Computed values

PBEsol predicts that tetragonal AlLi5O4 (P-4m2, no. 115) has a total magnetic moment of 0.00 μB per formula unit.

HSE06 predicts that tetragonal GaNi6Mg (P4/mmm, no. 123) has a total magnetic moment of 2.55 μB per formula unit.

r2SCAN+rVV10 gives rhombohedral RbGeCl3 (R3m, no. 160) a total magnetic moment of 0.00 μB per formula unit.

r²SCAN gives monoclinic PtBiCa2O6 (P21/c, no. 14) a total magnetic moment of 0.98 μB per formula unit.